DFT results

- double perovskite LiSm2OsO6, (011) surface plane, top layer half a plane of Li, then O: DFT-r2SCAN (remark: 4f moments left out) magnetic moment within the atomic spheres of the uppermost Os atoms 1.27 μB
- RaEuSi4N7 (P63mc): DFT-r2SCAN average Bader charge of Ra 1.51 e, average Bader charge of Eu 1.98 e, average Bader charge of Si 3.12 e, average Bader charge of N -2.28 e
- 3R β-CuSCN (R3m): DFT-r2SCAN max. EO coefficient rij 2.26 pm/V, (n³r)_max 35.3 pm/V, largest electro-optic n³r normalised to the permittivity along the field 5.53 pm/V
- BN (F-43m), Mg on B's site next to O on N's site: PBE0 association energy for Mg_B′ + O_N^{•} ⇌ (Mg_B-O_N)^{×} (positive means attraction) 1.94 eV
- PbCdBr2I2 (C2/m): DFT (LDA) (remark: without LO-TO splitting) maximum zone-center phonon frequency (no LO-TO splitting) 142 1/cm
- MoPt3 (Pm-3m): DFT-PBEsol lowest optical phonon frequency at Γ (imaginary shown as negative) 112.1 1/cm
- CaLaIn2 (Fm-3m): DFT-r2SCAN real part of the dielectric function at 633 nm -3.7, Im(ε) at 633 nm 30
- CaI2(0001) on top of ZnO(11-20): r2SCAN+rVV10 with HSE06 band edges valence band discontinuity ΔEv (positive if higher in CaI2) -0.35 eV, conduction band discontinuity ΔEc (positive if higher in CaI2) 1.40 eV
- ZrTaNb2N4 (Pmm2): DFT-r2SCAN enthalpy of formation -1.43 eV/atom
- Fm-3m TaN(100) on P42/nmc HfO2(101), fit 2: r2SCAN+rVV10 with HSE06 band edges (remark: this method failed a lab check: a barrier's change between two metals on one substrate) Schottky barrier Φn 1.36 eV, Schottky barrier Φp 4.94 eV
- Bi2Sb2Te3 (R-3m), (10-17) surface plane: r2SCAN+rVV10 γ_surf 0.42 J m⁻²
- Y2NiZn3 (Pmm2): DFT-r2SCAN modulus of rigidity 28.0 GPa, modulus of elasticity 75.0 GPa, Poisson ratio (ν) 0.34, D_calc 6.23 g/cc, modulus of hydrostatic compression 74.6 GPa, A^U 0.45
- FePd4Cu3 (C2/m): DFT-r2SCAN average Bader charge of Fe 0.67 e, average Bader charge of Pd -0.29 e, average Bader charge of Cu 0.16 e
- KCaPdF6 (Imma): DFT-r2SCAN mean Pd spin moment together with the spin it induces in its surroundings 1 μB
- CaF2 (Fm-3m), La on Ca's site next to a vacancy of F: DFT-HSE06 (remark: shallow levels aren't counted) lower limit of the stable charge-state range -2 e
- TiPd2Au (P4/mmm): DFT-r2SCAN Ti 3d orbital occupancy per atom 2.7, Ti 3d-band center vs. EF (occupied states) -2.58 eV, Pd 4d orbital occupancy per atom 9.3, Pd 4d-band center vs. EF (occupied states) -3.47 eV, Au 5d orbital occupancy per atom 9.7, Au 5d-band center vs. EF (occupied states) -4.70 eV
- MgNb2O6 (Pbcn): Boltzmann equation in r2SCAN off-diagonal fraction κOD/κL at 300 K (BTE, r2SCAN) 10.22 %, κph anisotropy ratio (max/min, 300 K, r2SCAN-BTE) 1.65, r2SCAN phonon thermal conductivity κph in the direction of poorest heat conduction at 300 K 4.95 W/m·K, average phonon linewidth-to-frequency ratio at 300 K from the Boltzmann transport equation with r2SCAN 1.66 %, mean κ_lat at T = 300 K obtained by solving the phonon Boltzmann equation with r2SCAN force constants 6.12 W/m·K
- Nb2Cr3Ir (P6_3/mmc): DFT-r2SCAN Vzz at the Nb nucleus 1.69 ×10²¹ V/m², EFG asymmetry parameter η at the Nb site 0.87, Nb quadrupolar coupling constant CQ (absolute value) 13.1 MHz, highest nuclear quadrupole resonance frequency of niobium 2.04 MHz, Vzz at the Cr nucleus -1.71 ×10²¹ V/m², EFG asymmetry parameter η at the Cr site 0.42
- Fr3NpF6 (C2/m): r2SCAN+U atomic volume 26.7 Å³/atom
- La2YScO (P4/mmm): r2SCAN+rVV10 density of states at the Fermi level 0.81 per eV per atom
- Zr2S3 (P2_1/m): DFT-r2SCAN bulk modulus B 64 GPa
- Zr7O8N4 (P1), B interstitial (B_i): DFT-r2SCAN (remark: may include the filling of a band) binding energy of a single interstitial B atom -2.72 eV
- MgMoB4 (Immm): DFT-r2SCAN Mo quadrupolar coupling constant CQ (absolute value) 2.12 MHz, highest nuclear quadrupole resonance frequency of molybdenum 0.561 MHz, Vzz at the B nucleus 0.92 ×10²¹ V/m², EFG asymmetry parameter η at the B site 0.94, B quadrupolar coupling constant CQ (absolute value) 0.898 MHz, highest nuclear quadrupole resonance frequency of boron 0.511 MHz
- SrIr2In3 (Cmcm): DFT-r2SCAN enthalpy of formation -0.40 eV/atom